DFT results

When CsF in P63/mmc, #194 is calculated with PET-OMat-S+D3(BJ) (machine-learned potential), the unit-cell volume is 132.6 Å³ and the number of atoms in the cell is 4.